Calculated properties

r2SCAN run on cubic TiFeCoAl in No. 216 finished: hull distance = 0.0 meV per atom, atomization energy per atom = 4.88 eV/atom, D_calc = 6.59 g/cm³
r2SCAN+U run on LTT La2CoO4 finished: largest local moment = 2.47 Bohr magnetons, saturation magnetisation μ_0M_s = 0.00 T, E(lowest non-FM order) − E(FM) = -84 meV per magnetic atom [expt.: La2CoO4 (phase not stated): ordered moment 2.9 μB (single crystal, for Co, same in both magnetic phases, not corrected for zero-point reduction, neutron diffraction)]
MS-B86bl run on tetragonal NbPt6Zn in No. 123 finished: density of states within about 0.4 eV of the Fermi energy = 0.485 states/eV per atom
r2SCAN+rVV10 with HSE06 band edges run on cubic ordered Mg0.75Cd0.25Te in No. 215, substitutional F impurity at the Te site, in the growth that favours it most finished: formation energy in the +1 charge state with the Fermi level at the valence band maximum = 0.45 eV, formation energy in the 0 charge state with the Fermi level at the valence band maximum = 2.52 eV, formation energy in the -1 charge state with the Fermi level at the valence band maximum = 4.07 eV